{"compound": "La3FeBi", "space_group": "R3m", "method": "HSE06", "unit cell volume (hexagonal axes, 15 atoms) [Å³]": 437.8}
{"compound": "Ag2Al2SeS3", "space_group": "C2", "method": "PBEsol", "unit-cell volume [Å³]": 344.1, "number of formula units Z": 2}
{"compound": "Ca2AuGa", "space_group": "Fm-3m", "method": "PBEsol", "unit cell volume [Å³]": 370.1, "number of formula units Z": 4}
{"compound": "NaGaSi3As2", "space_group": "R3m", "method": "r2SCAN", "unit cell volume (hexagonal axes, 21 atoms) [Å³]": 459.7}
{"compound": "Sr5(BO3)3F", "space_group": "Pnma", "method": "r2SCAN", "volume of the conventional unit cell (Z = 4) [Å³]": 998.6}
{"compound": "Ca2CuSn3", "space_group": "Pmm2", "method": "r2SCAN", "volume of the unit cell (Z = 1) [Å³]": 162.4}
{"compound": "Ni4SiSe", "space_group": "I4/mmm", "method": "r2SCAN+rVV10", "cell volume (Z = 4) [Å³]": 304.8}
{"compound": "Sc2Ni2Sn", "space_group": "P4/mbm", "method": "PBE", "unit cell volume [Å³]": 170.9, "number of atoms in the cell": 10}
{"compound": "rock-salt protactinium nitride", "method": "r2SCAN", "unit cell volume (8 atoms) [Å³]": 121.0}
{"compound": "YInOS2", "space_group": "P4/nmm", "method": "optB88-vdW", "unit cell volume [Å³]": 197.0, "number of formula units Z": 2}
{"compound": "Sc2RuAu", "space_group": "P4_2/mmc", "method": "PBEsol", "volume of the unit cell [Å³]": 275.7, "number of formula units Z": 4}
{"compound": "Mg3ZrPt2", "space_group": "Pmc21", "method": "PBEsol", "volume of the conventional unit cell (Z = 2) [Å³]": 220.6}
{"compound": "Zn2In3Sn", "space_group": "P-4m2", "method": "r2SCAN", "volume of the conventional unit cell (6 atoms) [Å³]": 142.3}
{"compound": "Rh2Ir", "space_group": "P-3m1", "method": "r2SCAN", "volume of the conventional unit cell (Z = 1) [Å³]": 41.64, "volume per atom [Å³]": 13.88}
{"compound": "hexagonal Ni3Sn", "method": "PBEsol", "unit cell volume [Å³]": 99.28, "number of atoms in the cell": 8}
{"compound": "PtCrO2", "space_group": "C2/m", "method": "PBE", "cell volume [Å³]": 90.29, "number of formula units Z": 2}
{"compound": "In2GaP2As", "space_group": "Imm2", "method": "LDA", "cell volume (Z = 2) [Å³]": 286.0}
{"compound": "Cd4SnTe5", "space_group": "Immm", "method": "LDA", "cell volume [Å³]": 544.0, "number of formula units Z": 2}
{"compound": "Na3NdEr2Se6", "space_group": "C2/m", "method": "r2SCAN+rVV10", "conventional cell volume (Z = 2) [Å³]": 608.2}
{"compound": "GaB3P4", "space_group": "P-43m", "method": "PBE+D3(BJ)", "cell volume V [Å³]": 108.8, "number of atoms in the cell": 8, "volume per atom [Å³]": 13.60}
{"compound": "SrPtO3", "space_group": "R-3", "method": "r2SCAN", "unit cell volume (hexagonal axes) [Å³]": 422.4, "number of atoms in the cell": 30}
{"compound": "CoNi5Si6", "space_group": "Pmm2", "method": "LDA", "cell volume V [Å³]": 132.4, "number of atoms in the cell": 12}
{"compound": "HgSb2", "space_group": "Cmcm", "method": "r2SCAN+rVV10", "cell volume (Z = 4) [Å³]": 342.7}
{"compound": "Nb2Mo", "space_group": "Cmcm", "method": "PBEsol", "volume of the conventional unit cell (12 atoms) [Å³]": 200.2, "volume per atom [Å³]": 16.69}
{"compound": "NiAs-type scandium monotelluride", "method": "PET-MAD-S 1.6 (machine-learned potential)", "unit cell volume (Z = 2) [Å³]": 103.1}
{"compound": "LiYF4 (yttrium lithium fluoride)", "space_group": "I4_1/a", "method": "r2SCAN+rVV10", "unit cell volume [Å³]": 282.0, "number of formula units Z": 4}
{"compound": "ZnIr2Pd5", "space_group": "Imma", "method": "r2SCAN", "unit cell volume (32 atoms) [Å³]": 466.7}
{"compound": "Na3In2CoO6", "space_group": "C2/m", "method": "PBEsol", "conventional cell volume [Å³]": 274.7, "number of atoms in the cell": 24, "volume per atom [Å³]": 11.45}
{"compound": "KBrI6", "space_group": "R-3m", "method": "r2SCAN", "remark": "doubtful: it relaxed to a cell whose proportions differ from the given one's by over 8%", "cell volume V (hexagonal axes) [Å³]": 1198, "number of atoms in the cell": 24}
{"compound": "Hf2Zr2O", "space_group": "P-3", "method": "r2SCAN", "unit cell volume (15 atoms) [Å³]": 279.8}
{"compound": "perovskite potassium magnesium trifluoride", "space_group": "Pm-3m", "method": "r2SCAN+rVV10", "volume of the conventional unit cell [Å³]": 61.90, "number of formula units Z": 1}
{"compound": "Ga2BN3", "space_group": "Amm2", "method": "r2SCAN+rVV10", "conventional cell volume (Z = 4) [Å³]": 276.8, "volume per atom [Å³]": 11.53}